La3ScSn12 [#123] by r2SCAN → energy above hull 35 meV/atom, cohesive energy 3.91 eV/atom, states at Fermi level 0.62 per eV per atom, unenhanced Sommerfeld coefficient 23.5 mJ/(mol K²), density 7.30 g/cm³, formation energy with spin-orbit coupling -0.474 eV/atom